First-principles data

[r2SCAN meta-GGA] Pd [Fm-3m]: average linear thermal expansion coefficient at 1000 K = 12.4 ppm/°C, average linear thermal expansion coefficient at 1300 K = 12.4 ppm/°C
[r2SCAN meta-GGA] hexagonal perovskite Ta4Ba5O15: average linear thermal expansion coefficient at 100 K = 7.3 ppm/°C, average linear thermal expansion coefficient at 200 K = 9.7 ppm/°C, average linear thermal expansion coefficient at room temperature = 10.8 ppm/°C, average linear thermal expansion coefficient at 400 K = 11.3 ppm/°C, average linear thermal expansion coefficient at 500 K = 11.6 ppm/°C, average linear thermal expansion coefficient at 700 K = 11.9 ppm/°C
[r2SCAN meta-GGA] Co3NiSi8 [Pm-3m]: average linear thermal expansion coefficient at 1000 K = 9.7 ppm/°C, average linear thermal expansion coefficient at 1300 K = 9.8 ppm/°C
[r2SCAN meta-GGA] Nb3Au2 [I4/mmm]: average linear thermal expansion coefficient at 1000 K = 9.2 ppm/°C, average linear thermal expansion coefficient at 1300 K = 9.3 ppm/°C
[r2SCAN meta-GGA] FeAl3Si2 [Pbcn]: average linear thermal expansion coefficient at 100 K = 4.3 ppm/°C, average linear thermal expansion coefficient at 200 K = 8.8 ppm/°C, average linear thermal expansion coefficient at room temperature = 10.4 ppm/°C, average linear thermal expansion coefficient at 400 K = 11.1 ppm/°C, average linear thermal expansion coefficient at 500 K = 11.5 ppm/°C, average linear thermal expansion coefficient at 700 K = 11.8 ppm/°C
[r2SCAN meta-GGA] epsilon-W2C: average linear thermal expansion coefficient at 1000 K = 6.6 ppm/°C, average linear thermal expansion coefficient at 1300 K = 6.8 ppm/°C
[r2SCAN meta-GGA] BaY2O4 [Pnma]: average linear thermal expansion coefficient at 100 K = 5.0 ppm/°C, average linear thermal expansion coefficient at 200 K = 8.3 ppm/°C, average linear thermal expansion coefficient at room temperature = 9.6 ppm/°C, average linear thermal expansion coefficient at 400 K = 10.2 ppm/°C, average linear thermal expansion coefficient at 500 K = 10.5 ppm/°C, average linear thermal expansion coefficient at 700 K = 10.7 ppm/°C [experiment: linear thermal expansion coefficient = 10.8 10⁻⁶/K (298 to 1273 K)]
[r2SCAN meta-GGA] marcasite-type RuTe2: average linear thermal expansion coefficient at 1000 K = 8.0 ppm/°C, average linear thermal expansion coefficient at 1300 K = 8.0 ppm/°C
[r2SCAN meta-GGA] CrB-type YSi: average linear thermal expansion coefficient at 1000 K = 10.5 ppm/°C, average linear thermal expansion coefficient at 1300 K = 10.6 ppm/°C
[r2SCAN meta-GGA] Sn2Co [I4/mcm]: average linear thermal expansion coefficient at 1000 K = 17.7 ppm/°C
[r2SCAN+U] Ni3TeO6 [R3]: average linear thermal expansion coefficient at 1000 K = 9.6 ppm/°C, average linear thermal expansion coefficient at 1300 K = 9.7 ppm/°C
[r2SCAN meta-GGA] MgGe2O5 [P-1]: average linear thermal expansion coefficient at 100 K = 2.8 ppm/°C, average linear thermal expansion coefficient at 200 K = 6.1 ppm/°C, average linear thermal expansion coefficient at room temperature = 7.9 ppm/°C, average linear thermal expansion coefficient at 400 K = 8.9 ppm/°C, average linear thermal expansion coefficient at 500 K = 9.5 ppm/°C, average linear thermal expansion coefficient at 700 K = 10.0 ppm/°C
[r2SCAN meta-GGA] Al2Nb3C [P4132]: average linear thermal expansion coefficient at 1000 K = 7.5 ppm/°C, average linear thermal expansion coefficient at 1300 K = 7.6 ppm/°C
[r2SCAN meta-GGA] Ta4Co2N [Fd-3m]: average linear thermal expansion coefficient at 1000 K = 6.8 ppm/°C, average linear thermal expansion coefficient at 1300 K = 6.9 ppm/°C